ScZr9Al2(001) slab in P4/mmm, tetragonal by DFT (r2SCAN) → surface energy 1.54 J/m2
Au5In2(001) slab in C2/c, monoclinic, 3.8 Å thick layer by SevenNet-0 (machine-learned potential) → surface energy 0.47 J/m2
HfCuSi in Pnma, (001) surface, ending in Cu over Si by DFT (r2SCAN) → surface energy 2.07 J/m2
Mg3Al14O24(310) slab in Cm, monoclinic by DFT (r2SCAN) → surface energy 1.64 J/m2
Sc3AgN(100) slab in Pm-3m, cubic by DFT (r2SCAN) → surface energy 1.31 J/m2
Pt3Ag5(110) slab in P4/mmm, tetragonal, 5.9 Å thick layer by PET-OMAD-S (machine-learned potential) → surface energy 1.48 J/m2
B2 RuGa(210) slab by r2SCAN+rVV10 → surface energy 2.54 J/m2
Ta2W2VC5(110) slab in I4/mmm, tetragonal, 8.7 Å thick layer by HISS (remark: doubtful: it includes the strain energy of another functional's geometry) → surface energy 1.42 J/m2
PdAs2O6(0001) slab in P-31m, trigonal, terminated by half a layer of Pd, with 3 O beneath by DFT (r2SCAN) → surface energy 0.93 J/m2
Pd7Te3(310) slab in C2/m, monoclinic by DFT (r2SCAN) (remark: perhaps lowered by a distortion) → surface energy 0.49 J/m2
Zn2CoMn9N12 in P3m1, (01-12) surface by DFT (r2SCAN) → surface energy 1.26 J/m2
SrCuSF in P4/nmm, (100) surface, 13.6 Å film by HISS (remark: doubtful: it includes the strain energy of another functional's geometry) → surface energy 0.69 J/m2
Hf15PtC8N8 in P1, (01-1) surface by DFT (r2SCAN) → surface energy 2.27 J/m2
rynersonite (CaTa2O6), (010)-oriented surface, terminated by half a layer of CaO2, with O beneath by DFT (r2SCAN) → surface energy 1.20 J/m2
Cd3ZnS4(110) slab in P-43m, cubic by r2SCAN+rVV10 → surface energy 0.60 J/m2
Ti2SiN in P63/mmc, (10-11) surface by DFT (r2SCAN) → surface energy 1.93 J/m2
Ba3BiO6 in P21/c, (10-1) surface, ending in O over O and O by DFT (r2SCAN) → surface energy 0.28 J/m2
W2P3(001) slab in C2/m, monoclinic, 7.6 Å thick layer by vdW-DF (remark: doubtful: it includes the strain energy of another functional's geometry) → surface energy 1.63 J/m2
C7H2N2S2F3(001) slab in P-1, triclinic by r2SCAN+rVV10 → surface energy 0.12 J/m2
ScNiSn(10-11) slab in P-62c, hexagonal, spin polarization neglected by DFT (r2SCAN) → surface energy 1.36 J/m2
Rb2CdGeTe4 in Fddd, (011) surface by r2SCAN+rVV10 → surface energy 0.19 J/m2
TiRh4Zn2Al(101) slab in P4/mmm, tetragonal, terminated by half a layer of Zn, with 2 Rh beneath by DFT (r2SCAN) → surface energy 2.51 J/m2
Zr2Ir(312) slab in I4/mcm, tetragonal by DFT (r2SCAN) → surface energy 1.94 J/m2
Mg2Al2Se4S(0001) slab in P-3m1, trigonal by r2SCAN+rVV10 → surface energy 0.12 J/m2